Calculated properties

Lu2MgGe2 (space group P4/mbm)
functional: r2SCAN+SOC
remark: The undoped crystal's own electrons and holes change the coefficient by 10 μV/K or more up to 10²¹ per cm³ at 300 K, up to 10²¹ at 600 K and up to 10²¹ at 900 K, and the second set's often at heavier doping and lower temperature too. Those values hang on the overlap, and on giving electrons and holes the same relaxation time. r2SCAN can close a real gap. HSE06 gives these bands no gap
thermopower S (undoped, a direction, 300 K): 6 μV K⁻¹
thermopower S (undoped, a direction, 600 K): 12 μV K⁻¹
thermopower S (undoped, a direction, 900 K): 18 μV K⁻¹
intrinsic c-axis thermopower at 300 K: -1 μV K⁻¹
intrinsic c-axis thermopower at 600 K: -3 μV K⁻¹
intrinsic c-axis thermopower at 900 K: -5 μV K⁻¹

Li2LaLuPd2Sn2 (space group P-4m2)
functional: r2SCAN
density of states at the Fermi level with spin-orbit coupling: 0.016 per eV per atom

SrMo(BO3)2 (space group R-3)
functional: HSE06
calculated band gap: 1.73 eV

V(110) in contact with Sc2O3(110)
functional: r2SCAN+rVV10 with HSE06 band edges
Schottky barrier Φn: 1.40 eV

MnC2O4·2H2O (space group C2/c)
functional: r2SCAN+U+rVV10
elastic constant C11: 21.2 GPa
elastic constant C12: 9.7 GPa
elastic constant C13: 13.0 GPa
elastic constant C22: 167 GPa
elastic constant C23: 33.5 GPa
elastic constant C33: 100 GPa

Hg5S4Se (space group I-4)
functional: PBEsol
lowest q = 0 optical phonon frequency ν_opt (minus sign if imaginary): 25.89 1/cm
average lattice thermal conductivity at 300 K: 1.096 W m-1 K-1
lattice thermal conductivity κ⊥ (normal to c) at 300 K: 1.134 W m-1 K-1
κph ∥ c at 300 K: 1.020 W m-1 K-1
isotopically pure lattice thermal conductivity κ_pure at 300 K, averaged over x, y and z: 1.098 W m-1 K-1

Fe7Al12 (space group P-1)
functional: r2SCAN+DMFT at 600 K with a fixed double counting, paramagnetic
paramagnetic DMFT band gap: 0.0 eV
largest equal-time local moment along one axis in DMFT: 1.92 μ_B
largest long-lived local moment along one axis in paramagnetic DMFT: 0.99 μ_B

BaLaAlTe4 (space group P21/m), (011) surface, ending in Te over Ba, Te and Te, from the bulk band edges
functional: r2SCAN+rVV10
surface electron affinity χ: 3.40 eV

Sr3ZnIrO6 (space group C2/c)
functional: r2SCAN
remark: has imaginary modes; may be too low, without LO-TO splitting
maximum phonon frequency: 657 1/cm

LiNbWO6 (space group P-421m)
functional: HSE06
calculated direct band gap: 3.96 eV
bandgap calculated with spin–orbit coupling (SOC): 3.87 eV

SrGaGeH (space group P3m1)
functional: r2SCAN shifted to the HSE06 gap
static index of refraction (electronic only): 3.50
high-frequency dielectric constant ε∞: 12.3
589 nm refractive index: 4.29
long-wavelength birefringence: 0.569
birefringence at 589 nm: 0.697
optical absorption edge at 1 μm⁻¹ (direct transitions only): 1.37 eV

Mg3Pt2Ag (space group P4/mmm)
functional: HSE06
calculated band gap: 0.00 eV